DFT results

Task: estimate the r2SCAN meta-GGA result for Sr2Ni4Ga3Ge (space group P-4m2).
Answer: g(EF) 0.58 per eV per atom

Task: estimate the r2SCAN meta-GGA result for La3Ni2Ag2Si4 (space group Immm).
Answer: g(EF) 0.66 per eV per atom

Task: estimate the r2SCAN meta-GGA result for V4AlC2As (space group P-6m2).
Answer: g(EF) 0.49 per eV per atom

Task: estimate the r2SCAN meta-GGA result for Mg4AlB10 (space group P6/mmm).
Answer: g(EF) 0.18 per eV per atom

Task: estimate the r2SCAN meta-GGA result for Y7Au2Te2 (space group Imm2).
Answer: g(EF) 0.66 per eV per atom

Q: What does r2SCAN meta-GGA give for Sc10Al3Sb3 (space group P-62m)?
A: The g(EF) is 0.66 per eV per atom.

Q: What does r²SCAN+rVV10 give for Sr2CaUAs4 (space group P2/m)?
A: The g(EF) is 0.24 per eV per atom.

Task: estimate the r2SCAN meta-GGA result for MgAgAu (space group Imm2).
Answer: g(EF) 0.29 per eV per atom

Q: What does r2SCAN meta-GGA give for CaTaB4 (space group P6/mmm)?
A: The g(EF) is 0.30 per eV per atom.

Q: What does r2SCAN meta-GGA give for CdAm6Si2S14 (space group P3)?
A: The g(EF) is 0.46 per eV per atom.

Q: What does r2SCAN meta-GGA give for MnCoRuSb (space group F-43m)?
A: The g(EF) is 0.32 per eV per atom.

Task: estimate the r2SCAN meta-GGA result for Sr2MnPd4As3 (space group P-4m2).
Answer: g(EF) 0.46 per eV per atom

Q: What does r2SCAN meta-GGA give for Ti5Ta5Ge6 (space group Amm2)?
A: The g(EF) is 0.67 per eV per atom.

Task: estimate the r2SCAN meta-GGA result for Y2PSe (space group R-3m).
Answer: g(EF) 0.33 per eV per atom

Q: What does r2SCAN meta-GGA give for HfCo6Ge6 (space group P6/mmm)?
A: The g(EF) is 0.50 per eV per atom.

Q: What does r2SCAN meta-GGA give for RuNb3S6 (space group P6322)?
A: The g(EF) is 0.26 per eV per atom.

Task: estimate the r2SCAN meta-GGA result for YPtAu2 (space group I-4m2).
Answer: g(EF) 0.27 per eV per atom

Q: What does r2SCAN meta-GGA give for TmRh2Si2 (space group I4/mmm)?
A: The g(EF) is 0.42 per eV per atom.

Task: estimate the r2SCAN meta-GGA result for Ti2Zn2Ga (space group Cmmm).
Answer: g(EF) 0.66 per eV per atom

Q: What does r2SCAN meta-GGA give for VCr4Al (space group F-43m)?
A: The g(EF) is 0.42 per eV per atom.

Q: What does r2SCAN meta-GGA give for HfNiRhAl (space group F-43m)?
A: The g(EF) is 0.31 per eV per atom.

Task: estimate the r2SCAN meta-GGA result for Sc2Ti4Sn3N3 (space group C2/c).
Answer: g(EF) 0.55 per eV per atom

Task: estimate the r2SCAN meta-GGA result for Pd3Se (space group Cmcm).
Answer: g(EF) 0.26 per eV per atom

Q: What does r2SCAN meta-GGA give for ScCoNiP2 (space group I-4m2)?
A: The g(EF) is 0.43 per eV per atom.

Q: What does r²SCAN+rVV10 give for La8NTe3S3 (space group R-3m)?
A: The g(EF) is 0.33 per eV per atom.

Q: What does r2SCAN meta-GGA give for ScHf2Ge2 (space group P4/mbm)?
A: The g(EF) is 0.58 per eV per atom.

Q: What does r2SCAN meta-GGA give for SrCaAu2As2 (space group P-3m1)?
A: The g(EF) is 0.033 per eV per atom.

Task: estimate the r2SCAN meta-GGA result for Y5Al3 (space group I4/mcm).
Answer: g(EF) 0.69 per eV per atom

Q: What does r²SCAN+rVV10 give for La2BiS (space group R-3m)?
A: The g(EF) is 0.51 per eV per atom.

Task: estimate the r2SCAN meta-GGA result for PrRh3B2 (space group P6/mmm).
Answer: g(EF) 0.52 per eV per atom

Q: What does r2SCAN meta-GGA give for HfPdAg (space group P4/nmm)?
A: The g(EF) is 0.30 per eV per atom.

Q: What does r2SCAN meta-GGA give for CuIn3 (space group P21/m)?
A: The g(EF) is 0.39 per eV per atom.